First-principles data

r2SCAN+rVV10 gives Pb2Rb3Se6U (space group C2/m, no. 12) a m*h,a of 0.67 m_0, a mh* along b of 0.77 m_0 and a mh* (⊥ ab plane) of 32 m_0.

r²SCAN predicts that CsH8LaN4 (space group Cc, no. 9) has a mh* along b of 5.2 m_0, a mh* (14° from a*) of 7.3 m_0 and a hole effective mass at 14° from the c axis of 12 m_0.

r2SCAN+rVV10 gives ordered Rb0.5K0.5LiTe (space group P4mm, no. 99) a hole effective mass in the ab plane of 0.75 m_0 and a hole mass parallel to the c-axis of 41 m_0.

r2SCAN+rVV10 predicts that C11H16N2O2SiW (space group P-1, no. 2) has a hole effective mass at 3° from the a axis of 2.9 m_0.

r2SCAN+U+rVV10 predicts that Br8CaCo2Tl (space group P-1, no. 2) has a hole effective mass at 16° from [11−1] of 2.9 m_0, a hole effective mass at 22° from the normal to the ac plane of 8.5 m_0 and a hole effective mass at 17° from the a axis of 20 m_0.

r2SCAN+U gives Cr2La2O7Sr (space group I4/mmm, no. 139) a hole effective mass in the ab plane of 2.3 m_0 and a hole mass parallel to the c-axis of 24 m_0.

r2SCAN+U gives Co3Li4MnO8 (space group P-1, no. 2) a hole effective mass at 8° from [110] of 1.1 m_0 and a hole effective mass at 22° from [1−10] of 8.1 m_0.

r2SCAN+rVV10 gives Na3Nd2PrTe6 (space group C2/m, no. 12) a mh* along b of 0.61 m_0, a m*h,a of 0.61 m_0 and a mh* (⊥ ab plane) of 0.99 m_0.